| Compound | Symmetry | Case | Method | Result |
|---|---|---|---|---|
| Sc2PdLi | Immm | - | HISS | D(E) averaged from about 0.4 eV below to about 0.4 eV above EF 0.617 states/eV per atom |
| Ta₂CrIr | No. 123 | P = 16 GPa | HSEsol | D(E) averaged from about 0.2 eV below to about 0.2 eV above EF 0.408 states/eV per atom; mean magnitude of the group velocity on the Fermi surface 4.766 10⁵ m/s |
| YPdAg | No. 107 | - | DFT-r2SCAN | volume 20.1 Å³/atom |
| Ba3Br5Cl | Amm2 | - | r²SCAN+D3(BJ)-ATM | volume 33.1 Å³/atom |
| Zr₄Rh₂N | No. 227 | - | DFT-r2SCAN | ε″(633 nm) 18 |
| Sr₆IrSb₂ | No. 189 | - | r²SCAN+rVV10 | plasma frequency 0.63 eV; RMS Fermi velocity 1.26 ×10⁵ m/s; ρλ 188 ×10⁻¹⁶ Ω m²; plasma frequency along the direction where it is lowest 0.47 eV; max. plasma freq. 0.86 eV; ρλ along the most favorable axis 116 ×10⁻¹⁶ Ω m² |
| DyNiGe₃ | No. 65 | - | DFT-r2SCAN | average Dy Bader charge 1.58 e; average Ni Bader charge -0.54 e; average Ge Bader charge -0.35 e |
| KLaSi(CN2)4 | P21212 | - | DFT-r2SCAN | La NQCC (absolute value) 23.3 MHz; position of the highest-frequency peak in the lanthanum NQR spectrum 4.77 MHz; EFG tensor eigenvalue Vzz for Si -1.07 ×10²¹ V/m²; electric field gradient asymmetry η at the silicon nucleus 0.37 |
| LiZn₂ScSe₄ | No. 121 | P = 1.5 GPa | DFT-PBEsol | lowest optical phonon frequency at Γ (imaginary shown as negative) 57.97 cm^-1; mean electronic dielectric constant ε∞ 6.491; directionally averaged long-wavelength refractive index 2.548; optical birefringence (extraordinary minus ordinary) 0.074 |
| LiGa₂AsTe₂ | No. 36 | bands: hse06, direction: fastest, kelvin: 300, field: 100, length: 50 | ensemble Monte Carlo (on r²SCAN's valleys corrected by HSE06) | maximum of the electron velocity–field curve 1.44 10⁷ cm/s; field required for 90% of maximum electron velocity 11 kV/cm; electron peak-velocity field 14 kV/cm; drop in electron drift velocity from its peak to its value at twice the peak field 39 %; drift velocity of electrons in an electric field of 100 kV/cm 0.39 10⁷ cm/s; ensemble-averaged electron energy at a field strength of 100 kV/cm 0.423 eV |
| MnTiF6 | P-1 | - | HLE16 | maximum site-projected spin moment 4.727 μB |
| Ti₆ZnGa | No. 200 | - | DFT-r2SCAN | volume 16.1 Å³/atom |
| Mo₉Ge | No. 2 | - | DFT-r2SCAN | volume 15.6 Å³/atom |
| NiSn | No. 55 | - | DFT-r2SCAN | ρλ product along the least favorable axis 41.6 ×10⁻¹⁶ Ω m² |
| K2NpO2Br4 | C2/m | - | r²SCAN+U | energy above the convex hull 54 meV atom⁻¹; density ρ 4.18 g/cm³ |
| Sc₄CO₃ | No. 12 | - | DFT-r2SCAN | calculated energy band gap 0.00 eV |